Computed values

[r2SCAN+rVV10] CsHgAl2I8 (P-3): distance to the next valence band of its spin = 1.31 eV
[GGA-PBEsol] rhombohedral Hf2RuAl3 (R-3m, No. 166) (remark: without LO-TO splitting): top optical phonon = 485 cm⁻¹
[optPBE-vdW] cubic ScZnNiIn (F-43m, No. 216): lowest optical phonon at the zone centre (negative if imaginary) = 103.7 cm⁻¹
[r²SCAN] orthorhombic Mn2ZnN (Cmcm, No. 63): plasma frequency = 2.99 eV, rms Fermi velocity = 4.38 ×10⁵ m/s, resistivity times mean free path = 25.7 ×10⁻¹⁶ Ω m², lowest plasma frequency = 1.93 eV, highest plasma frequency = 4.01 eV, resistivity times mean free path along best axis = 14.0 ×10⁻¹⁶ Ω m²